Computed values

Formula; Space group; Functional; Remark; Net magnetic moment [μB per formula unit]
ZnO; P42/mnm; r2SCAN+rVV10; -; 0.00
MnGaSe2Br; P2/m; DFT-PBE; not the ground state; 4.81
ZrGaF7; #14; DFT-r2SCAN; -; 0.00
VMnFe4; P-6m2; rev-vdW-DF2; "doubtful; another spin order may be lower"; 6.29
Cd2Ge2As3P; #5; r2SCAN+rVV10; -; 0.00
ThLaSbTe; #160; r2SCAN+rVV10; -; 0.00
Cs2Sr2C3O9; #199; r2SCAN+rVV10; -; 0.00
VTaO4; #109; DFT-HSE06; -; 2.00